Computed values

Crystal, Space group, Method, Remark, Result, expt.
6R-CaSi2, -, r²SCAN, -, ΔE_hull 0.0 meV atom⁻¹; energy of cohesion 4.24 eV/atom; electronic DOS g(EF) 0.15 per eV per atom; bare electronic specific heat coefficient γ 1.05 mJ/(mol K²); ρ_calc 2.44 g/cm^3, density 2.5 g/cm³ (298 K)
Ir2Ga, Pm, "r2SCAN, harmonic, at constant volume", -, "molar heat capacity at constant volume at 298 K (harmonic, r²SCAN) 71.4 J/(mol K)", -
amorphous Zr35Te65 oxide, -, r2SCAN+rVV10, a learned potential made the glass, S_vib at T = 300 K 2.69 k_B per atom; zero-point vibrational energy 63.9 meV atom⁻¹, -
La6Pt2AuN, P21/c, r²SCAN, -, ΔE_hull 77 meV atom⁻¹; energy of cohesion 5.29 eV/atom; electronic DOS g(EF) 0.82 per eV per atom; bare electronic specific heat coefficient γ 19.4 mJ/(mol K²); ρ_calc 8.51 g/cm^3; DFT+SOC formation energy -0.963 eV/atom, -